| formula | space group | theory | remark | result |
|---|---|---|---|---|
| Ba<sub>5</sub>Ta<sub>2</sub>O<sub>10</sub> | C2/m, no. 12 | DFT (r2SCAN) | - | conventional cell volume 627.6 Å³; number of atoms in the cell 34 |
| rubidium neodymium tetraphosphate (RbNdP<sub>4</sub>O<sub>12</sub>) | C2/c, no. 15 | DFT (r2SCAN) | - | conventional cell volume 1009 Å³; number of atoms in the cell 72 |
| In<sub>5</sub>GaP<sub>4</sub>Sb<sub>2</sub> | Pm, no. 6 | DFT-PBEsol | - | conventional cell volume (12 atoms) 327.9 Å³ |
| ordered LiCl<sub>0.5</sub>Br<sub>0.5</sub> | P4/mmm, no. 123 | MACE-MPA-0 (machine-learned potential) | - | conventional cell volume (4 atoms) 76.76 Å³ |
| VMnFeSn | F-43m, no. 216 | SCAN | doubtful: a missing or small moment may come from starting with too little spin, or none | conventional cell volume 207.8 Å³; number of atoms in the cell 16 |
| SiGe | P-6m2, no. 187 | vdW-DF-cx | - | conventional cell volume 87.73 Å³; number of formula units Z 2 |
| Lu<sub>6</sub>Zr<sub>13</sub>N<sub>20</sub> | R-3m, no. 166 | DFT (r2SCAN) | - | conventional cell volume (hexagonal axes, 117 atoms) 1460 Å³; volume per atom 12.48 Å³ |
| K2TeI6 | P21/c | r²SCAN+rVV10 | - | conventional cell volume (18 atoms) 740.3 Å³ |